Calculated properties

| Crystal | Space group | Method | Remark | Result |
|---|---|---|---|---|
| barium osmium oxide (BaOs2O6) | P-31m, no. 162 | BEEF-vdW | - | volume of the conventional unit cell 141.4 Å³; number of formula units Z 1 |
| iron iridium copper germanide (Fe4IrCuGe2) | P-4m2, no. 115 | MACE-MPA-0 (machine-learned potential) | - | volume of the conventional unit cell (Z = 1) 101.8 Å³ |
| Re3S3Se2Te | P3m1, no. 156 | r²SCAN+D3(BJ) | doubtful | volume of the conventional unit cell (Z = 1) 178.0 Å³ |
| rubidium copper telluride (RbCuTe) | P6_3/mmc, no. 194 | PET-OMat-S+D3(BJ) (machine-learned potential) | - | volume of the conventional unit cell 178.9 Å³; number of formula units Z 2 |
| TiP-type ZrAs | - | r²SCAN | - | volume of the conventional unit cell (Z = 4) 163.9 Å³ |
| intermetallic Ni2TaAl | Fm-3m, no. 225 | r²SCAN | - | volume of the conventional unit cell (Z = 4) 209.1 Å³; volume per atom 13.07 Å³ |
| C10F8 | P2_1/c, no. 14 | r²SCAN+D4 | - | volume of the conventional unit cell (Z = 2) 432.2 Å³ |
| La2PtSn3 | Imm2 | r²SCAN | - | volume of the conventional unit cell (12 atoms) 339.1 Å³; volume per atom 28.26 Å³ |
| cesium cobalt hydride (CsCoH3) | P6_3/mmc, no. 194 | r²SCAN | - | volume of the conventional unit cell 152.5 Å³; number of atoms in the cell 10 |
| Zn4Te5 | C2 | r²SCAN+rVV10 | - | volume of the conventional unit cell 523.8 Å³; number of atoms in the cell 18 |
| IrCo3Si8 | Cmmm | SevenNet-0 (machine-learned potential) | - | volume of the conventional unit cell 327.3 Å³; number of atoms in the cell 24 |
| Sc8Fe3RuPd4 | I4/mmm | r²SCAN | - | volume of the conventional unit cell 529.0 Å³; number of atoms in the cell 32; volume per atom 16.53 Å³ |
| CoNi3Si8 | R-3m | SCAN | - | volume of the conventional unit cell (hexagonal axes, Z = 3) 457.5 Å³; volume per atom 12.71 Å³ |
| Li2CdGeSe4 | I-42m | optB88-vdW | - | volume of the conventional unit cell 362.1 Å³; number of formula units Z 2; volume per atom 22.63 Å³ |
| Cs3SrCd2Br9 | P-3m1 | r²SCAN+rVV10 | - | volume of the conventional unit cell (Z = 1) 533.9 Å³; volume per atom 35.59 Å³ |
| tantalum niobium carbide (Ta2NbC3) | P-3m1, no. 164 | PBEsol | - | volume of the conventional unit cell (Z = 1) 65.80 Å³ |
| tin hafnium zirconium oxide (Sn2HfZrO6) | P4/mmm, no. 123 | LAK | - | volume of the conventional unit cell (10 atoms) 144.5 Å³ |
| Pt2Si3 | P-3m1 | PBEsol | - | volume of the conventional unit cell (Z = 1) 79.00 Å³ |
| Sr3CaO4 | Cmmm | r²SCAN | - | volume of the conventional unit cell 262.9 Å³; number of formula units Z 2 |
| orthorhombic NiGe | Pnma | PET-MAD-S 1.6 (machine-learned potential) | - | volume of the conventional unit cell (Z = 4) 106.4 Å³; volume per atom 13.30 Å³ |
| AlNbC | R3m | PBEsol | - | volume of the conventional unit cell (hexagonal axes) 112.1 Å³; number of formula units Z 3 |
| ScPO4 | I-4, no. 82 | MACE-MPA-0 (machine-learned potential) | - | volume of the conventional unit cell 252.7 Å³; number of atoms in the cell 12 |
| SnGe9 | Imm2 | PET-OMat-S (machine-learned potential) | - | volume of the conventional unit cell (20 atoms) 502.8 Å³ |
| LuAlO3 perovskite | - | HSE06 | - | volume of the conventional unit cell 198.6 Å³; number of atoms in the cell 20 |